Within DFT-r2SCAN, the (100) surface of AlPtTb (space group Pnma) (Tb termination above Al) is found to have a work function Φ of 2.78 eV.
Within DFT-PBEsol, the (10-14) surface of Cr2GeC (space group P63/mmc) (no spin) is found to have a work function Φ of 4.15 eV.
Within DFT-r2SCAN, the (111̄) surface of AlRh₂Sr₂ (space group C2/c) is found to have a work function Φ of 2.58 eV.
Within DFT-r2SCAN, the (001) surface of Al₄Cr (space group I4/m) (film thickness 10.3 Å) (remark: doubtful) is found to have a work function Φ of 4.40 eV.
Within DFT-r2SCAN, the (001) surface of Nb12O29 (space group C2/m) (ending in 2 O over O, 2 O and 3 Nb) is found to have a work function Φ of 3.27 eV.
Within DFT-r2SCAN, the (100) surface of ZnCo₂Y₆ (space group Immm) (Y termination above Y and Y₂Co₂Zn) is found to have a work function Φ of 2.92 eV.
The (151) surface of Pd3Cu2Au4Sn (space group Cmmm) was studied in r²SCAN+rVV10, where its work function Φ equals 5.03 eV.
The (201̄) surface of Ga₄ZrTm (space group C2/m) was studied in DFT-r2SCAN, where its work function Φ equals 3.70 eV.
The (001) surface of BiEu₂S₄ (space group Pnma) (S termination above S and Eu) was studied in DFT-r2SCAN, where its work function Φ equals 5.55 eV.
The (111) surface of Pt₂Sr₂Ge (space group Fdd2) (SrPt termination above Sr) was studied in DFT-r2SCAN, where its work function Φ equals 2.69 eV.
Within optB86b-vdW, the (112̄0) surface of IrKS₂ (space group R3̄m) (film thickness 5.6 Å) is found to have a work function Φ of 3.63 eV.
Within DFT-r2SCAN, the (110) surface of NbTc2 (space group I4/mmm) is found to have a work function Φ of 4.46 eV.
Within optB88-vdW, the (112̄0) surface of Ta₁₀Ge₇ (space group P3̄1m) (film thickness 7.7 Å) is found to have a work function Φ of 4.27 eV.
Within DFT-PBEsol, the (110) surface of Zr5Ru4Cu (space group P4/mmm) (6.8 Å film) is found to have a work function Φ of 4.25 eV.
Within DFT-r2SCAN, the (011) surface of LaGe5 (space group Immm) (ending in Ge over La) is found to have a work function Φ of 4.14 eV.
Within HISS, the (010) surface of MoWGeSi₃ (space group Cmcm) (film thickness 11.9 Å) is found to have a work function Φ of 4.66 eV.
Within DFT-PBEsol, the (112̄0) surface of NbTa₂HfN₄ (space group P3m1) (film thickness 6.0 Å) is found to have a work function Φ of 4.02 eV.
The (010) surface of GaIrRuY₂ (space group Imm2) (Y termination above RuIrGa) was studied in DFT-r2SCAN, where its work function Φ equals 2.48 eV.
Within DFT-r2SCAN, the (0001) surface of Al₈NbHf₃ (space group R3m) (Hf termination above Al and Nb) is found to have a work function Φ of 3.59 eV.
Within DFT-r2SCAN, the (001) surface of Rh₂Li₂H₃ (space group Cmmm) is found to have a work function Φ of 3.17 eV.
The (101̄4) surface of Hf₄CN₃ (space group R3̄m) was studied in DFT-r2SCAN, where its work function Φ equals 3.45 eV.
Within DFT-PBEsol, the (112̄0) surface of BiLa₃S₂ (space group P3̄m1) (film thickness 4.3 Å) is found to have a work function Φ of 2.76 eV.
The (001) surface of aluminum (space group P4₁32) (film thickness 5.2 Å) was studied in DFT-r2SCAN, where its work function Φ equals 4.29 eV. When Al (fcc, Fm-3m) is measured, the work function is 4.41 eV ((001) face).
The (110) surface of NbFr₂Br₆ (space group Fm3̄m) (film thickness 11.4 Å) was studied in r²SCAN+SOC, where its work function Φ equals 4.29 eV.